Within DFT (r2SCAN), Au₂Mg₃ [I4/mmm, #139] is found to have an unscreened intraband plasma energy of 7.78 eV, a smallest principal value of unscreened ħω_p of 7.61 eV, a lowest bulk plasmon energy of 9.06 eV, a plasmonic quality factor −ε1/ε2 at 633 nm of 1.4, a solar absorptance αs (opaque) of 17 % and a luminous transmittance of a 10 nm thick film of 23 %.
AuPtSe₄ [C2/m, #12] was studied in r²SCAN+rVV10, where its unscreened intraband plasma energy equals 4.87 eV, its smallest principal value of unscreened ħω_p equals 2.55 eV, its lowest bulk plasmon energy equals 20.85 eV, its plasmonic quality factor −ε1/ε2 at 633 nm equals 0.33, its solar absorptance αs (opaque) equals 33 % and its luminous transmittance of a 10 nm thick film equals 21 %.
Within DFT (r2SCAN), NiPt₂Ge [Fmmm, #69] is found to have an unscreened intraband plasma energy of 1.81 eV, a smallest principal value of unscreened ħω_p of 1.73 eV, a lowest bulk plasmon energy of 16.84 eV, a solar absorptance αs (opaque) of 40 %, a luminous transmittance of a 10 nm thick film of 15 % and a width of the energy range where the principal components of Re ε differ in sign of 0.00 eV.
Ag₅TeO₄ [C2/m, #12] was studied in DFT (r2SCAN), where its unscreened intraband plasma energy equals 3.78 eV, its smallest principal value of unscreened ħω_p equals 1.61 eV, its lowest bulk plasmon energy equals 2.23 eV, its interband threshold energy Eib equals 1.80 eV, its width of the transparent window on the high-energy side of the plasmon equals 0.00 eV and its solar absorptance αs (opaque) equals 57 %.
Hf₂PTe [P6₃/mmc, #194] was studied in DFT (r2SCAN), where its unscreened intraband plasma energy equals 4.20 eV, its smallest principal value of unscreened ħω_p equals 3.03 eV, its lowest bulk plasmon energy equals 19.22 eV, its plasmonic quality factor −ε1/ε2 at 633 nm equals 0.05, its solar absorptance αs (opaque) equals 49 % and its luminous transmittance of a 10 nm thick film equals 43 %.
Within DFT (r2SCAN), AuRh₂Ti₃ [P4/mmm, #123] is found to have an unscreened intraband plasma energy of 4.07 eV, a smallest principal value of unscreened ħω_p of 3.41 eV, a lowest bulk plasmon energy of 11.51 eV, a plasmonic quality factor −ε1/ε2 at 633 nm of 0.18, a solar absorptance αs (opaque) of 40 % and a luminous transmittance of a 10 nm thick film of 28 %.
Within DFT (r2SCAN), CuV₂Sb₃ [P4̄m2, #115] is found to have an unscreened intraband plasma energy of 2.77 eV, a smallest principal value of unscreened ħω_p of 1.41 eV, a lowest bulk plasmon energy of 17.52 eV, a solar absorptance αs (opaque) of 49 %, a luminous transmittance of a 10 nm thick film of 17 % and a width of the energy range where the principal components of Re ε differ in sign of 0.02 eV.
Pd₇Sr₃Si₂ [R3̄m, #166] was studied in DFT (r2SCAN), where its unscreened intraband plasma energy equals 3.41 eV, its smallest principal value of unscreened ħω_p equals 2.78 eV, its lowest bulk plasmon energy equals 21.22 eV, its plasmonic quality factor −ε1/ε2 at 633 nm equals 0.22, its solar absorptance αs (opaque) equals 41 % and its luminous transmittance of a 10 nm thick film equals 33 %.
CuPd₂Mn [I4/mmm, #139] was studied in DFT (r2SCAN), where its unscreened intraband plasma energy equals 5.11 eV, its smallest principal value of unscreened ħω_p equals 4.99 eV, its plasmonic quality factor −ε1/ε2 at 633 nm equals 0.02, its solar absorptance αs (opaque) equals 39 %, its luminous transmittance of a 10 nm thick film equals 15 % and its width of the energy range where the principal components of Re ε differ in sign equals 0.00 eV.
Hf2Pd3Au [P4mm] was studied in DFT (r2SCAN), where its unscreened intraband plasma energy equals 4.17 eV, its smallest principal value of unscreened ħω_p equals 3.53 eV, its lowest bulk plasmon energy equals 11.36 eV, its solar absorptance αs (opaque) equals 53 %, its luminous transmittance of a 10 nm thick film equals 42 % and its width of the energy range where the principal components of Re ε differ in sign equals 0.00 eV.
Within DFT (r2SCAN), RhZr₂As [P2₁/m, #11] is found to have an unscreened intraband plasma energy of 3.38 eV, a smallest principal value of unscreened ħω_p of 3.01 eV, a lowest bulk plasmon energy of 16.85 eV, a solar absorptance αs (opaque) of 48 %, a luminous transmittance of a 10 nm thick film of 27 % and a width of the energy range where the principal components of Re ε differ in sign of 0.00 eV.
Within DFT (r2SCAN), RhCoTe₆ [R3̄, #148] is found to have an unscreened intraband plasma energy of 3.33 eV, a smallest principal value of unscreened ħω_p of 2.99 eV, a lowest bulk plasmon energy of 18.27 eV, a plasmonic quality factor −ε1/ε2 at 633 nm of 0.02, a solar absorptance αs (opaque) of 38 % and a luminous transmittance of a 10 nm thick film of 15 %.
Within DFT (r2SCAN), InY₂Si₂ [Pbam, #55] is found to have an unscreened intraband plasma energy of 3.01 eV, a smallest principal value of unscreened ħω_p of 2.77 eV, a lowest bulk plasmon energy of 14.52 eV, a solar absorptance αs (opaque) of 44 %, a luminous transmittance of a 10 nm thick film of 20 % and a width of the energy range where the principal components of Re ε differ in sign of 0.00 eV.
YBaBr₄ [C2/c, #15] was studied in r²SCAN+rVV10, where its unscreened intraband plasma energy equals 1.73 eV, its smallest principal value of unscreened ħω_p equals 0.18 eV, its lowest bulk plasmon energy equals 1.92 eV, its width of the transparent window on the high-energy side of the plasmon equals 3.67 eV, its solar absorptance αs (opaque) equals 77 % and its luminous transmittance of a 10 nm thick film equals 93 %.
CuAu2Zn [P4/mmm] was studied in DFT (r2SCAN), where its unscreened intraband plasma energy equals 8.54 eV, its smallest principal value of unscreened ħω_p equals 7.94 eV, its plasmonic quality factor −ε1/ε2 at 633 nm equals 2.6, its solar absorptance αs (opaque) equals 20 %, its luminous transmittance of a 10 nm thick film equals 46 % and its width of the energy range where the principal components of Re ε differ in sign equals 0.00 eV.
Within DFT (r2SCAN), RhSe [R3m, #160] is found to have an unscreened intraband plasma energy of 3.25 eV, a smallest principal value of unscreened ħω_p of 2.44 eV, a lowest bulk plasmon energy of 8.67 eV, a solar absorptance αs (opaque) of 46 %, a luminous transmittance of a 10 nm thick film of 23 % and a width of the energy range where the principal components of Re ε differ in sign of 0.00 eV.
Within DFT (r2SCAN), W2IrB2 [Immm] is found to have an unscreened intraband plasma energy of 4.80 eV, a smallest principal value of unscreened ħω_p of 3.83 eV, a solar absorptance αs (opaque) of 39 %, a luminous transmittance of a 10 nm thick film of 17 %, a width of the energy range where the principal components of Re ε differ in sign of 0.00 eV and an average imaginary part of the interband relative permittivity (800–2500 nm) of 41.
Within DFT (r2SCAN), Sn₂Zn₃Pt₂ [P6₃/mmc, #194] is found to have an unscreened intraband plasma energy of 5.70 eV, a smallest principal value of unscreened ħω_p of 4.45 eV, a lowest bulk plasmon energy of 14.37 eV, a plasmonic quality factor −ε1/ε2 at 633 nm of 0.20, a solar absorptance αs (opaque) of 37 % and a luminous transmittance of a 10 nm thick film of 26 %.
CuHfSi [P4/nmm, #129] was studied in DFT (r2SCAN), where its unscreened intraband plasma energy equals 5.10 eV, its lowest bulk plasmon energy equals 18.36 eV, its solar absorptance αs (opaque) equals 49 %, its luminous transmittance of a 10 nm thick film equals 28 %, its width of the energy range where the principal components of Re ε differ in sign equals 0.00 eV and its average imaginary part of the interband relative permittivity (800–2500 nm) equals 17.
Be₁₃Ca [Fm3̄c, #226] was studied in DFT (r2SCAN), where its unscreened intraband plasma energy equals 3.07 eV, its lowest bulk plasmon energy equals 16.96 eV, its plasmonic quality factor −ε1/ε2 at 633 nm equals 0.00, its solar absorptance αs (opaque) equals 45 %, its luminous transmittance of a 10 nm thick film equals 21 % and its average imaginary part of the interband relative permittivity (800–2500 nm) equals 27.
Within DFT (r2SCAN), Mg₃CaBa₂ [P4/mmm, #123] is found to have an unscreened intraband plasma energy of 3.71 eV, a smallest principal value of unscreened ħω_p of 3.40 eV, a lowest bulk plasmon energy of 8.55 eV, a plasmonic quality factor −ε1/ε2 at 633 nm of 0.31, a solar absorptance αs (opaque) of 37 % and a luminous transmittance of a 10 nm thick film of 36 %.
Within DFT (r2SCAN), GaCe₃ [Pm3̄m, #221] is found to have an unscreened intraband plasma energy of 2.89 eV, a lowest bulk plasmon energy of 11.21 eV, a plasmonic quality factor −ε1/ε2 at 633 nm of 0.29, a solar absorptance αs (opaque) of 34 %, a luminous transmittance of a 10 nm thick film of 16 % and an average imaginary part of the interband relative permittivity (800–2500 nm) of 60.
IrMg₁₃ [C2/m, #12] was studied in DFT (r2SCAN), where its unscreened intraband plasma energy equals 4.44 eV, its smallest principal value of unscreened ħω_p equals 4.31 eV, its lowest bulk plasmon energy equals 11.40 eV, its plasmonic quality factor −ε1/ε2 at 633 nm equals 1.0, its solar absorptance αs (opaque) equals 23 % and its luminous transmittance of a 10 nm thick film equals 19 %.
La₄TeSeS₂ [P2/m, #10] was studied in r²SCAN+rVV10, where its unscreened intraband plasma energy equals 2.67 eV, its smallest principal value of unscreened ħω_p equals 1.65 eV, its lowest bulk plasmon energy equals 11.29 eV, its plasmonic quality factor −ε1/ε2 at 633 nm equals 0.76, its solar absorptance αs (opaque) equals 48 % and its luminous transmittance of a 10 nm thick film equals 75 %.